| compound | space group | system | method | volume [Å³/atom] |
|---|---|---|---|---|
| yttrium oxyiodide (YOI) | R3̄m | (0001) biaxial strain, ε = +2.4% | rev-vdW-DF2 | 24.2 |
| HgBeS₂ | P4̄m2 | - | PET-MAD-S 1.6 (machine-learned potential) | 19.5 |
| TaTiSe | P4/nmm | - | vdW-DF-cx | 17.9 |
| Cu₃NaS₃ | P6₃/mmc | treated as non-magnetic | r²SCAN+rVV10 | 17.0 |